Computed values

formula & symmetry & functional & result \\
\hline
RbBiBr$_4$ & C2/c, No. 15 & r2SCAN+rVV10 & electron mass parallel to the a-axis 2.0 m_e; electron mass parallel to the b-axis 4.6 m_e; electron effective mass perpendicular to the ab plane 5.8 m_e \\
RbLiErCl$_5$ & C2/c, No. 15 & r2SCAN+rVV10 & electron effective mass m$_e$* at 5° from c 0.65 m_e; effective mass of conduction electrons along a direction inclined 5° to the reciprocal lattice vector a* 4.5 m_e; electron mass parallel to the b-axis 15 m_e \\
P4O8 & C2/c & r2SCAN+rVV10 & electron effective mass along the c axis 0.71 m_e; effective electron mass along a* 6.0 m_e; electron mass parallel to the b-axis 10 m_e \\
CsYP2Se5S2 & C2 & r2SCAN+rVV10 & effective mass of conduction electrons along a direction inclined 15° to the reciprocal lattice vector a* 0.27 m_e; electron mass parallel to the b-axis 0.46 m_e; electron effective mass m$_e$* at 15° from c 2.1 m_e \\
HfSnCl$_6$ & P$\bar{3}$1c, No. 163 & r2SCAN+rVV10 & electron eff. mass (ab plane) 8.1 m_e; electron effective mass along the c axis 21 m_e \\
Ba2ZnSi2S7 & C2/c & r2SCAN+rVV10 & effective mass of electrons at an angle of 7° to [10$\bar{1}$] 0.43 m_e; electron mass parallel to the b-axis 0.72 m_e; effective mass of electrons at an angle of 7° to [101] 0.83 m_e \\
C15H11BF2N2 & C2/c & r2SCAN+rVV10 & electron mass parallel to the a-axis 1.4 m_e; electron effective mass perpendicular to the ab plane 27 m_e; electron mass parallel to the b-axis 30 m_e \\
Tl2CaTa2O7 & C2/m & r2SCAN+rVV10 & electron mass parallel to the a-axis 0.32 m_e; electron mass parallel to the b-axis 0.32 m_e \\
Na3Y3HfSe8 & R-3m & r2SCAN+rVV10 & electron eff. mass (ab plane) 0.49 m_e; electron effective mass along the c axis 1.9 m_e \\
TlInCl$_2$ & P4mm, No. 99 & r2SCAN+rVV10 & electron eff. mass (ab plane) 0.36 m_e; electron effective mass along the c axis 0.44 m_e \\
C9H12ClN & P-1 & r2SCAN+rVV10 & m$_e$* at 5° from the ab-plane normal 5.7 m_e; effective mass of electrons at an angle of 4° to [1$\bar{1}$0] 33 m_e \\
CsRb$_2$CaF$_5$ & Immm, No. 71 & r²SCAN & electron effective mass along the c axis 0.55 m_e; electron mass parallel to the a-axis 0.57 m_e; electron mass parallel to the b-axis 0.57 m_e \\
CaBi$_2$S$_4$ & R$\bar{3}$m, No. 166 & r2SCAN+rVV10 & electron eff. mass (ab plane) 0.22 m_e \\
CaGeSe2 & Pm & r2SCAN+rVV10 & electron mass parallel to the b-axis 0.21 m_e; effective mass m$_n$* for electrons 5° away from the a axis 0.24 m_e; m$_e$* at 5° from the ab-plane normal 1.2 m_e \\
Eu$_3$SbO$_7$ & Cmcm, No. 63 & r²SCAN & electron mass parallel to the a-axis 7.0 m_e; electron effective mass along the c axis 23 m_e \\
C13H9F2NO & P-1 & r2SCAN+rVV10 & electron mass parallel to the a-axis 4.2 m_e; m$_e$* at 2° from b 27 m_e \\